{"compound": "Sc2Cu2Al", "space_group": "P4/mbm", "method": "r2SCAN", "remark": "doubtful: the k-mesh, or the interpolation on it, may be too coarse", "electronic density of states near the Fermi level (within about 0.2 eV) [states/eV per atom]": 0.694}
{"compound": "In3 Ir2", "space_group": "P-3m1", "method": "optB86b-vdW", "electronic density of states near the Fermi level (within about 0.2 eV) [states/eV per atom]": 0.612}
{"compound": "Ga1 Ge1 La1 Rh2", "space_group": "I4mm", "method": "HSE06", "electronic density of states near the Fermi level (within about 0.2 eV) [states/eV per atom]": 0.372}
{"compound": "CoSn2", "space_group": "I4/mcm", "method": "r2SCAN", "electronic density of states near the Fermi level (within about 0.2 eV) [states/eV per atom]": 0.450}
{"compound": "In2AlSb3", "space_group": "I4/mmm", "system": "-1.5% uniaxial strain along [110]", "method": "PBEsol", "electronic density of states near the Fermi level (within about 0.2 eV) [states/eV per atom]": 0.558, "strain energy [meV atom⁻¹]": 2.363, "uniaxial stress (tension positive) [GPa]": -1.955}
{"compound": "Mg5 Zr4", "space_group": "I4/mmm", "method": "r2SCAN", "electronic density of states near the Fermi level (within about 0.2 eV) [states/eV per atom]": 0.608}
{"compound": "Co1 Fe6 Ni1 Pt2", "space_group": "P4mm", "system": "at 7.5 GPa", "method": "TM", "electronic density of states near the Fermi level (within about 0.2 eV) [states/eV per atom]": 0.705, "spin polarization around the Fermi energy [%]": -50.38, "maximum atom-resolved spin moment [μB]": 2.999}
{"compound": "ordered Si0.5Ge0.25Sn0.25", "space_group": "R3m", "system": "at 4 GPa", "method": "PBEsol", "electronic density of states near the Fermi level (within about 0.2 eV) [states/eV per atom]": 0.103}
{"compound": "In1 Rh2 Si1", "space_group": "P4/mmm", "method": "LDA+SOC", "electronic density of states near the Fermi level (within about 0.2 eV) [states/eV per atom]": 0.334, "average Fermi velocity [10⁵ m/s]": 5.380}
{"compound": "Ir1 Se4 Sn1", "space_group": "C2/m", "system": "+1.6% biaxial strain in the (100) plane", "method": "optB86b-vdW", "electronic density of states near the Fermi level (within about 0.2 eV) [states/eV per atom]": 0.655}
{"compound": "Ag2PS3 (silver hexathiohypodiphosphate)", "space_group": "Imm2", "method": "HSEsol", "electronic density of states near the Fermi level (within about 0.2 eV) [states/eV per atom]": 0.061, "G_H [GPa]": 17.46, "aggregate Young's modulus Y (VRH) [GPa]": 47.94, "Poisson's ratio (Voigt–Reuss–Hill average)": 0.373, "polycrystalline longitudinal elastic wave velocity v_l [km s⁻¹]": 4.339, "transverse wave speed c_T in a polycrystalline solid [km s⁻¹]": 1.954}
{"compound": "Si4 Ti1 W1 Zr2", "space_group": "Pm", "method": "LDA", "electronic density of states near the Fermi level (within about 0.2 eV) [states/eV per atom]": 0.551}
{"compound": "ordered Zr0.5Ti0.5Ge", "space_group": "P2/m", "method": "PBEsol", "electronic density of states near the Fermi level (within about 0.2 eV) [states/eV per atom]": 0.474, "average Fermi velocity [10⁵ m/s]": 3.395, "polarization-averaged intraband plasma energy [eV]": 3.927, "orientationally averaged ρλ figure of merit [10⁻¹⁶ Ω m²]": 15.85}
{"compound": "As1 Cu3 Te4", "space_group": "I-42m", "method": "PBEsol", "electronic density of states near the Fermi level (within about 0.2 eV) [states/eV per atom]": 0.377}
{"compound": "Ru2 Ta1 Zr1", "space_group": "P4/mmm", "method": "PBEsol", "electronic density of states near the Fermi level (within about 0.2 eV) [states/eV per atom]": 0.823}
{"compound": "hexagonal Sb2Te", "space_group": "P-3m1", "method": "r2SCAN+D4", "electronic density of states near the Fermi level (within about 0.2 eV) [states/eV per atom]": 0.072}
{"compound": "Ag1 Co1", "space_group": "P4/nmm", "method": "r2SCAN", "remark": "doubtful: it relaxed to a cell whose proportions differ from the given one's by over 8%", "electronic density of states near the Fermi level (within about 0.2 eV) [states/eV per atom]": 0.633, "average Fermi velocity [10⁵ m/s]": 4.340, "spin polarization around the Fermi energy [%]": -59.18, "G_H [GPa]": 41.54, "aggregate Young's modulus Y (VRH) [GPa]": 112.5, "elastic modulus C11 [GPa]": 176.0}
{"compound": "Cr1 Ta2", "space_group": "I4/mmm", "method": "SCAN", "electronic density of states near the Fermi level (within about 0.2 eV) [states/eV per atom]": 1.088, "average Fermi velocity [10⁵ m/s]": 3.852}
{"compound": "Ge1 Pb1", "space_group": "C2/m", "system": "at 2 GPa", "method": "AM05", "electronic density of states near the Fermi level (within about 0.2 eV) [states/eV per atom]": 0.140}
{"compound": "Fe4Ir", "space_group": "I4/m", "method": "WC", "electronic density of states near the Fermi level (within about 0.2 eV) [states/eV per atom]": 0.967, "spin polarization around the Fermi energy [%]": 2.64, "maximum atom-resolved spin moment [μB]": 2.419}
{"compound": "ZrTiAg2Cu2In2", "space_group": "P-4m2", "method": "PBEsol", "electronic density of states near the Fermi level (within about 0.2 eV) [states/eV per atom]": 0.464}
{"compound": "Ir1 Sr2", "space_group": "C2/m", "method": "LDA", "electronic density of states near the Fermi level (within about 0.2 eV) [states/eV per atom]": 0.521, "G_H [GPa]": 15.70, "aggregate Young's modulus Y (VRH) [GPa]": 41.28, "relative energy E_rel (reference: Fm-3m structure) [meV atom⁻¹]": -51.94, "Poisson's ratio (Voigt–Reuss–Hill average)": 0.314, "polycrystalline longitudinal elastic wave velocity v_l [km s⁻¹]": 2.873}
{"compound": "TiTe2 (titanium ditelluride)", "space_group": "P63mc", "method": "optPBE-vdW", "electronic density of states near the Fermi level (within about 0.2 eV) [states/eV per atom]": 0.518}
{"compound": "Nb1 Ni3", "system": "(0001)-oriented slab, about 13 Å thick, with Ta for the outermost Nb", "method": "HISS", "electronic density of states near the Fermi level (within about 0.2 eV) [states/eV per atom]": 0.314}